Calculated properties

| crystal | symmetry | system | method | remark | result |
|---|---|---|---|---|---|
| Mo(110)/InSe monolayer contact | - | - | r2SCAN+rVV10 | the sheet didn't stay whole | unrelaxed work of separation 4.39 J/m²; work function of the contact 4.70 eV; change of vacuum level on adding the sheet 0.583 eV |
| Hf4RhPd3 | Pm | Zn substituting for Pd (site 2 of 3), 1 in 12 | optB88-vdW | doubtful: it includes the strain energy of another functional's geometry | substitution energy 1.29 eV |